Simulation summary

MnCoCdSi (No. 99), ε_biax = +3.6% in the (100) plane / PET-OMat-S (machine-learned potential) / ΔE vs. the undeformed cell: 22.52 meV atom⁻¹ / average in-plane stress (tensile positive): 6.892 GPa
Ba3MoO6 (No. 12), ε_biax = +2% in the (010) plane / PET-MAD-S 1.6 (machine-learned potential) / ΔE vs. the undeformed cell: 6.486 meV atom⁻¹ / average in-plane stress (tensile positive): 2.966 GPa